First-principles data

| Compound | Symmetry | System | experiment | Functional | Result |
|---|---|---|---|---|---|
| GaPt2Y3 | P4/mmm, #123 | - | - | LDA | DOS within ~0.2 eV of EF 0.630 states/eV per atom |
| Al5Pt2Rh | P3m1, #156 | - | - | r2SCAN | ΔEf -0.46 eV per atom |
| AlCu5 | P-62m, #189 | - | - | r2SCAN | ħω_p 8.09 eV; Fermi-surface rms average of vF 10.6 ×10⁵ m/s; ρ0λ product 8.14 ×10⁻¹⁶ Ω m²; smallest intraband plasma frequency 7.70 eV; largest principal value of ωp 8.82 eV; ρλ product along the best axis 6.91 ×10⁻¹⁶ Ω m² |
| Sr6Fe(CN2)2N3 | P21212 | - | - | r2SCAN | minimum carbon–nitrogen bond distance d_min 1.23 angstrom; minimum iron–nitrogen bond distance d_min 1.85 angstrom; minimum strontium–nitrogen bond distance d_min 2.52 angstrom |
| AuGaY | P63/mmc, #194 | - | - | MACE-MPA-0 (machine-learned potential) | average volume per atom 21.2 Å3/atom |
| As3GeZn2 | Cc, #9 | - | - | r2SCAN | zinc 3d density of states at the Fermi energy per eV per zinc atom 0.038; germanium 4s density of states at the Fermi energy per eV per germanium atom 0.009; germanium 4p density of states at the Fermi energy per eV per germanium atom 0.060; arsenic 4s density of states at the Fermi energy per eV per arsenic atom 0.008; arsenic 4p density of states at the Fermi energy per eV per arsenic atom 0.62 |
| GaInO5Sn | P2/m, #10 | - | - | r2SCAN+SOC | r2SCAN gap with SOC 2.21 eV |
| orthorhombic TcP3 (100)/orthorhombic SrCaSi (100) junction | - | - | - | r2SCAN+rVV10 | work of separation W_sep 1.36 J/m²; shortest nearest-neighbour distance across the interface 2.29 angstrom; interfacial dipole shift 2.78 eV |
| In7Sn5 | Pmm2, #25 | Mössbauer signal from 119Sn nuclei | - | r2SCAN | ⟨δ⟩ relative to CaSnO3 or SnO2 2.88 mm/s |
| Li2PtSi3(11-22) | P63/mmc, #194 | - | - | r2SCAN | electron work function 4.39 eV |
| yttrium oxyorthogermanate (Y2GeO5) | Pnma, #62 | - | Y2GeO5 (phase not stated): density = 4.83 g/cm³ | r2SCAN | shear modulus 78.2 GPa; elastic modulus (E) 200 GPa; Poisson's coefficient ν 0.28; ρ_calc 5.25 g cm⁻³; bulk modulus 151 GPa; universal anisotropic index 0.23 |
| BaCl4Zn | Pnna, #52 | - | - | Boltzmann equation in r2SCAN+rVV10 | wave-like tunneling fraction of the lattice thermal conductivity at 300 K from the Boltzmann transport equation with r2SCAN 31.07 %; max/min LTC anisotropy at 300 K (DFT-r2SCAN + BTE) 1.49; lattice thermal conductivity along the least conductive direction at 300 K (BTE, r2SCAN) 0.49 W/(m·K); mean relative phonon linewidth at 300 K (BTE, r2SCAN) 5.63 %; mean κ_lat at T = 300 K obtained by solving the phonon Boltzmann equation with r2SCAN force constants 0.63 W/(m·K) |